wurtzite-stannite Cu2HgGeS4 (space group Pmn21), germanium vacancy | HSE06 (remark: further charges may be stable) | transition level above valence band (+2/0) 0.57 eV | transition level below conduction band (+2/0) 0.61 eV | transition level above valence band (0/-2) 0.73 eV | transition level below conduction band (0/-2) 0.46 eV
SrBe2N2 (space group I4/mcm), nitrogen interstitial | DD-RSH-CAM | transition level above valence band (+1/0) 1.38 eV | transition level below conduction band (+1/0) 2.46 eV | transition level above valence band (0/-1) 2.13 eV | transition level below conduction band (0/-1) 1.71 eV
indium gallium zinc oxide (space group P2/m), nitrogen incorporated on the oxygen sublattice, ordered alloy | r2SCAN (remark: N_O(+5) may not be converged; N_O(+4) may not be converged) | transition level above valence band (+5/+4) -0.74 eV
orthorhombic CaZrO3 (space group Pnma), Li on Ca's site | DD-RSH-CAM | transition level above valence band (+1/0) 1.83 eV | transition level below conduction band (+1/0) 5.19 eV | transition level above valence band (0/-1) 1.87 eV | transition level below conduction band (0/-1) 5.15 eV